DFT results

## LaYIr2As2 in Imm2, 1:1 superlattice
r2SCAN meta-GGA results
mean distance from Y to its 12 nearest neighbours: 3.177 Å